Simulation summary

Crystal; Symmetry; System; expt.; Functional; Remark; Result
Ru2Be3; #127; -; -; DFT-r2SCAN; -; states at the Fermi level 0.074 per eV per atom
body-centered cubic K; -; ε_biax = -1% in the (001) plane; unstrained K (Im-3m): resistivity 6.15 μΩ cm (273 K); DFT-PBEsol; -; resistivity at 300 K 5.8 μΩ cm
V5Mo2Ir; I4/mmm; -; -; DFT-r2SCAN; -; "shear modulus 106 GPa; Young's modulus 279 GPa; Poisson ratio 0.31; density 9.62 g/cm³; hydrostatic bulk modulus 248 GPa; universal anisotropy index 0.47"
alpha-Al2O3; R-3c; Y on Al's site next to interstitial H; -; DFT-HSE06; -; binding energy (positive if they attract) (between neutral defects) 0.02 eV
Ba5Hf2W2O15; #164; -; -; DFT-r2SCAN; -; volume 14.3 Å³ per atom
KClF4; #140; -; -; DFT-r2SCAN; -; bulk modulus 25 GPa
C14H15ClO2S; P-1; -; -; r2SCAN+rVV10; -; calculated least direct gap 3.58 eV
SrMnSn; #129; T = 600 K; -; DFT-r2SCAN; -; "lattice thermal conductivity 1.9 W/(m K); isotopically pure lattice thermal conductivity 1.9 W/(m K); lattice thermal conductivity in 100 nm grains 1.5 W/(m K); lattice thermal diffusivity 1.3 mm²/s; isochoric heat capacity 1.46 MJ/(m³ K); heat capacity weighted anharmonic linewidth percent of frequency 2.3"
Ni2ZrTe3; #11; -; -; r2SCAN+rVV10; -; "elastic constant (C44) 21.4 GPa; elastic constant (C55) 15.1 GPa; elastic constant (C66) 12.1 GPa; elastic constant (C15) 5.5 GPa; elastic constant (C25) 7.4 GPa; elastic constant (C35) 16.8 GPa"
TmMoO4F; C2/m; Cl on O's site, site 4i at 0.26 0 0.45, in the growth that favours it most; -; r2SCAN with HSE06 band edges; further charges may be stable; "formation energy with Fermi level at valence band top (charge +1) -1.54 eV; formation energy with Fermi level at valence band top (charge 0) 2.07 eV"
Ti2MoCo6Ni3; R3m; -; -; vdW-DF3-opt1; -; density of states within about 0.4 eV of the Fermi level 1.004 states/eV per atom
Au3ScO6; #2; Zr_Sc defect, in equilibrium with the host's decomposition products; -; r2SCAN with HSE06 band edges; further charges may be stable; formation energy with Fermi level in mid gap 0.74 eV
RbRuF6; #166; -; -; DFT-r2SCAN; -; lowest optical phonon at the zone centre (negative if imaginary) -41.05 cm⁻¹
Ir2TaIn; #123; -; -; DFT-r2SCAN; -; calculated band gap 0.00 eV
spinel Sn3N4; Fd-3m; -; -; DFT-r2SCAN; -; mean electron effective mass 0.12 electron masses
Ru2PdGa4; I4/mmm; -; -; DFT-r2SCAN; -; "interband ε2 (3 eV) 11; interband ε2 (5 eV) 7.5"
Pb2Cu2Cl7; #12; -; -; r2SCAN+rVV10 shifted to the HSE06 gap; -; "refractive index at long wavelengths 2.40; electronic permittivity 5.77; birefringence at long wavelengths 0.940; birefringence at 589 nm 1.962; onset of direct absorption at 1 per μm 1.11 eV"
Sc3SiSe2; #15; -; -; DFT-r2SCAN; -; bulk modulus 84 GPa
Y2ZnSb; Amm2; -; -; r2SCAN+rVV10; -; "permittivity at 633 nm (ε1) 5.4; permittivity at 633 nm (ε2) 12"
Ti8PtSn2; #12; -; -; DFT-r2SCAN; -; "mean Bader basin volume (Ti) 14.1 Å³; mean Bader basin volume (Pt) 26.7 Å³; mean Bader basin volume (Sn) 27.2 Å³"
BaMg5Sb4; #164; -; -; r2SCAN+rVV10; -; "rms displacement at 298 K (Ba, c) 0.105 Å; rms displacement at 298 K (Ba, perpendicular to c) 0.107 Å; rms displacement at 298 K (Mg, c) 0.126 Å; rms displacement at 298 K (Mg, perpendicular to c) 0.130 Å; rms displacement at 298 K (Sb, c) 0.101 Å; rms displacement at 298 K (Sb, perpendicular to c) 0.109 Å"
NdTiNbO6; #143; -; NdTiNbO6 (Pnma): static permittivity 52 (ceramic, at 4.93 GHz); r2SCANh; -; static dielectric constant 30.2
Cr(110) in contact with HfO2(110) (polar orthorhombic hafnia structure); -; -; -; r2SCAN+rVV10; -; spacing 1.44 Å
Ta2NbW8; #12; -; -; DFT-r2SCAN; -; "states at Fermi level with spin-orbit coupling 0.39 per eV per atom; cohesive energy with spin-orbit coupling 7.54 eV/atom"